Simulation summary

When Hf4AuZnC2 [P-6m2, No. 187] is calculated with TM, the unit cell volume (Z = 1) is 127.8 Å³.
We ran GGA-PBEsol on Fe2Ni3Pt4 [Fmm2] and found that its unit cell volume is 461.5 Å³ and its number of formula units Z is 4.